Calculated properties

Within r2SCAN, EuAg15BeAl7B8O32 [P1] is found to have a unit-cell volume of 691.2 Å³, a number of atoms in the cell of 64 and a volume per atom of 10.80 Å³.
Within MACE-MPA-0 (machine-learned potential), TiGeSiO6 [P2, monoclinic] is found to have a unit-cell volume of 152.7 Å³ and a number of atoms in the cell of 9.